Calculated properties

Crystal; Space group; Theory; Result
mitrofanovite Pt3Te4; R-3m; rVV10; "cell volume (hexagonal axes) 529.8 Å³; number of formula units Z 3; volume per atom 25.23 Å³"
orthorhombic GaVO₄; Pmc2₁; MACE-MPA-0 (machine-learned potential); "cell volume 136.8 Å³; number of formula units Z 2"
orthorhombic MgGaSi; Pnma; r2SCAN; conventional cell volume (12 atoms) 214.6 Å³
monoclinic ZnGa₂Te₂Se₂; C2; MACE-MPA-0 (machine-learned potential); "conventional cell volume 399.8 Å³; number of formula units Z 2"
rhombohedral Hf₂ZrSnO₈; R3m; MACE-MPA-0 (machine-learned potential); "unit cell volume (hexagonal axes) 399.5 Å³; number of atoms in the cell 36"
orthorhombic Ac₄GeTe₃; Cmmm; LDA; "volume of the unit cell 558.6 Å³; number of formula units Z 2; volume per atom 34.91 Å³"
monoclinic Cs₃SnS₃; C2/c; r²SCAN+rVV10; "cell volume V 1985 Å³; number of atoms in the cell 56"
tetragonal SbOBr; P4/nmm; r²SCAN+D3(BJ); unit cell volume (6 atoms) 118.4 Å³